{"formula": "In6GaBi2", "sg": "Amm2", "xc": "r2SCAN+rVV10", "Vzz(Ga) [×10²¹ V/m²]": 2.55, "asymmetry parameter η of the Ga EFG tensor": 0.38, "magnitude of the Ga quadrupole coupling constant [MHz]": 10.5, "position of the highest-frequency peak in the gallium NQR spectrum [MHz]": 5.39, "Vzz(Bi) [×10²¹ V/m²]": 20.6, "asymmetry parameter η of the Bi EFG tensor": 0.22}
{"formula": "NiPS", "sg": "Pca2_1, #29", "xc": "r2SCAN meta-GGA", "Vzz(S) [×10²¹ V/m²]": 7.87, "asymmetry parameter η of the S EFG tensor": 0.16, "magnitude of the S quadrupole coupling constant [MHz]": 13.2, "position of the highest-frequency peak in the sulfur NQR spectrum [MHz]": 6.63}
{"formula": "CaCuTe3Y", "sg": "P2_1/m, #11", "xc": "r2SCAN+rVV10", "Vzz(Ca) [×10²¹ V/m²]": -1.31, "asymmetry parameter η of the Ca EFG tensor": 0.52, "magnitude of the Ca quadrupole coupling constant [MHz]": 1.29, "position of the highest-frequency peak in the calcium NQR spectrum [MHz]": 0.268, "Vzz(Y) [×10²¹ V/m²]": -0.76, "asymmetry parameter η of the Y EFG tensor": 0.46}
{"formula": "Rh2ZrGa", "sg": "I4/mmm", "xc": "r2SCAN meta-GGA", "Vzz(Ga) [×10²¹ V/m²]": -0.11, "asymmetry parameter η of the Ga EFG tensor": 0.00, "magnitude of the Ga quadrupole coupling constant [MHz]": 0.436, "position of the highest-frequency peak in the gallium NQR spectrum [MHz]": 0.218}